Calculated properties

Ga2SrGeSiO8 (space group P-1) was studied in DFT-r2SCAN, where its magnetic moment equals 0.00 μB per formula unit.
TiZrHf6P2 (space group P4/mmm) was studied in DFT-r2SCAN (remark: another spin order may be lower), where its magnetic moment equals 1.87 μB per formula unit.
Within r2SCAN+rVV10, UO2F2 (space group R-3m) is found to have a magnetic moment of 0.00 μB per formula unit.
SnRh2Dy (space group I4/mmm) was studied in DFT-r2SCAN (remark: 4f moments left out), where its magnetic moment equals 0.00 μB per formula unit.
Within DFT-r2SCAN, NiPtCo4 (space group Pmm2) (remark: another spin order may be lower) is found to have a magnetic moment of 8.69 μB per formula unit.
Within DFT-r2SCAN, Cu4GdYb (space group I-4m2) (remark: 4f moments left out; another spin order may be lower) is found to have a magnetic moment of 7.42 μB per formula unit.
Within r2SCAN+U, WMn14Ba14O31 (space group F23) (remark: the magnetic order is undecided) is found to have a magnetic moment of 10.00 μB per formula unit.
CrTaGe (space group P-62m) was studied in DFT-PBEsol, where its magnetic moment equals 0.00 μB per formula unit.
Ga5Al7Cr2Ti2 (space group I-42m) was studied in DFT-PBEsol (remark: another spin order may be lower), where its magnetic moment equals 3.41 μB per formula unit.
Be3N (space group P-3m1) was studied in DFT-r2SCAN, where its magnetic moment equals 0.00 μB per formula unit.
SmB5P (space group P4mm) was studied in DFT-PBEsol (remark: another spin order may be lower), where its magnetic moment equals 6.02 μB per formula unit.
Within DFT-PBEsol, PtCo3Fe4 (space group P4/mmm) (remark: another spin order may be lower) is found to have a magnetic moment of 16.94 μB per formula unit.
Pd13Ni2 (space group P-1) was studied in DFT-r2SCAN, where its magnetic moment equals 6.70 μB per formula unit.
Within DFT-r2SCAN, CsCu3O4 (space group P4/mmm) is found to have a magnetic moment of 0.00 μB per formula unit.
Within HSE06+D3, Bi2LaO4I (space group P4/mmm) is found to have a magnetic moment of 0.00 μB per formula unit.
Ni5PtFeMn (space group P4/mmm) was studied in DFT-PBEsol (remark: another spin order may be lower), where its magnetic moment equals 9.68 μB per formula unit.
CrNi15Si24 (space group P3m1) was studied in DFT-r2SCAN, where its magnetic moment equals 0.00 μB per formula unit.
Mg6Y5Sr (space group Immm) was studied in DFT-r2SCAN, where its magnetic moment equals 0.10 μB per formula unit.
Within r2SCAN+rVV10, BaSrNCl (space group R-3m) is found to have a magnetic moment of 0.00 μB per formula unit.
Within DFT-PBEsol, MnYSi (space group P4/nmm) (remark: the magnetic order is undecided) is found to have a magnetic moment of 1.82 μB per formula unit.
Li2Mg5Ge2Te8 (space group P-3m1) was studied in r2SCAN+rVV10, where its magnetic moment equals 0.00 μB per formula unit.
Within r2SCAN+U, Mo2La4CaO12 (space group P-1) is found to have a magnetic moment of 0.00 μB per formula unit.
Within r2SCAN+rVV10, PbPdTa4 (space group P4/nmm) is found to have a magnetic moment of 0.00 μB per formula unit.
Sr2Bi2S5 (space group P-3m1) was studied in vdW-DF-cx, where its magnetic moment equals 0.00 μB per formula unit.